Simulation summary

## W3MoN4 (Pmm2), +1.6% biaxial strain in the (100) plane
DFT (PBE) results
computed Eg: 0.00 eV

## tetragonal Na2In (I4/mcm)
SevenNet-0 (machine-learned potential) results
E_form: -0.09 eV per atom